First-principles data

| Formula | Space group | Theory | Remark | Result | lab value |
|---|---|---|---|---|---|
| lanthanum osmium bromide (La10Os2Br15) | No. 2 | r²SCAN+rVV10 | - | E_hull 10 meV/atom; cohesive energy (E_coh) 4.83 eV/atom; density ρ 5.14 g/cm³; ΔHf (incl. SOC) -1.799 eV/atom | - |
| C8H5NO8U | No. 15 | r²SCAN+rVV10 | - | E_hull 162 meV/atom; cohesive energy (E_coh) 5.67 eV/atom; density ρ 3.14 g/cm³; ΔHf (incl. SOC) -1.023 eV/atom | - |
| RbMnTiSe3 | P21/m | r²SCAN+rVV10 | - | E_hull 37 meV/atom; cohesive energy (E_coh) 4.17 eV/atom; density ρ 4.70 g/cm³ | - |
| Cs3AsO3 | P213 | r²SCAN+rVV10 | - | E_hull 0.0 meV/atom; cohesive energy (E_coh) 3.74 eV/atom; density ρ 4.90 g/cm³ | - |
| RbCuMgS2 | Cmme | r²SCAN+rVV10 | - | E_hull 12 meV/atom; cohesive energy (E_coh) 3.77 eV/atom; density ρ 3.33 g/cm³ | - |
| CaCuTi(PO4)3 | R3c | r²SCAN | - | E_hull 48 meV/atom; cohesive energy (E_coh) 5.52 eV/atom; density ρ 3.20 g/cm³ | - |
| lithium strontium plutonium oxide (Li2SrPuO6) | No. 148 | r²SCAN | - | E_hull 144 meV/atom; cohesive energy (E_coh) 4.87 eV/atom; density ρ 5.36 g/cm³; ΔHf (incl. SOC) -2.427 eV/atom | - |
| sodium lithium thallium iodide (NaLiTl2I4) | No. 10 | r²SCAN+rVV10 | - | E_hull 29 meV/atom; cohesive energy (E_coh) 2.70 eV/atom; density ρ 5.52 g/cm³; ΔHf (incl. SOC) -0.994 eV/atom | - |
| GdBr3·6H2O | P2/c | r²SCAN+rVV10 | - | E_hull 0.0 meV/atom; cohesive energy (E_coh) 3.76 eV/atom; density ρ 3.18 g/cm³ | - |
| zircon-type TmPO4 | - | r²SCAN | 4f levels left out | E_hull 0.0 meV/atom; density ρ 6.37 g/cm³ | - |
| parawollastonite (CaSiO3) | - | r²SCAN | - | E_hull 0.0 meV/atom; cohesive energy (E_coh) 6.33 eV/atom; density ρ 2.91 g/cm³ | density 2.9 g/cm³ (wollastonite 2M, X-ray density) |
| sodium copper bromide (NaCuBr4) | No. 14 | r²SCAN+rVV10 | - | E_hull 64 meV/atom; cohesive energy (E_coh) 2.61 eV/atom; density ρ 4.21 g/cm³ | - |